Calculated properties

At the r²SCAN+rVV10 level, YIn15Sb16 (Cm) shows a volume of the conventional unit cell of 2252 Å³ and a number of atoms in the cell of 64.

According to GGA-PBE, cubic CsSnCl3 (Pm-3m) has a conventional cell volume of 178.5 Å³ and a number of atoms in the cell of 5.